DFT results

Formula; Symmetry; Functional; Remark; Formation energy [eV/atom]; lab value
GdCoGe₃; Pmn2₁; r2SCAN; -; -0.44; -
Zr2NbB4; Immm; LDA; doubtful: it includes the strain energy of another functional's geometry; -0.86; -
BaAg₂P₂; I4/mmm; PBEsol; -; -0.50; -
Na₂AgBi₃ZrS₈; C2/m; PBEsol; -; -0.80; -
CaScCuTe3; P21/m; PET-OMat-S (machine-learned potential); -; -1.07; -
Ir₃Ga; Cmmm; PET-MAD-S 1.6 (machine-learned potential); -; -0.13; -
YMn₄S₈; R3̄m; r2SCAN; -; -1.11; -
Sr₂Pt₃Zn; P6₃/mmc; r2SCAN; -; -0.84; -
BaV₂O₆·H₂O; P2₁2₁2₁; vdW-DF3-opt2; -; -2.37; -
B2 thallium bromide; -; PET-OMat (a learned potential that was trained on PBE), at its own relaxed structure and not DFT's; -; -0.85; formation enthalpy = -41.27 kcal/mol (298 K)
LaPaPt₂Ge₂; P3̄m1; r2SCAN; -; -1.10; -
CdZnSeTe; P3m1; PBEsol; -; -0.45; -
Ba₃SrS₂H₄; Cm; RPA@r2SCAN; -; -1.35; -
CaPtGaSn; Cmc2₁; r2SCAN; -; -0.83; -
BaSn₃O₄; P6̄2c; HSE06; -; -1.69; -
BaTaF7; Pa-3; r2SCAN0; -; -3.95; -
Hf₂SnS₅Te; P1; r2SCAN+SOC; doubtful: it includes the strain energy of another functional's geometry; -1.21; -
Ra₂MgPaO₆; Fm3̄m; r2SCAN; -; -3.10; -
YTiIrZn; F4̄3m; MACE-MPA-0 (machine-learned potential); -; -0.41; -
zinc-blende gallium antimonide; F4̄3m; PBE+D3; -; -0.11; formation enthalpy = -44 kJ/mol (zincblende, 298 K)
Ag₄PtSe₃; P2₁/c; r2SCAN+rVV10; -; -0.16; -
RbBTiO₄; F4̄3m; SCAN; -; -2.90; -
Sc₄PtGe₃; Pmm2; r2SCAN; -; -0.99; -
Sc₆SnSi₂; Immm; r2SCAN; -; -0.65; -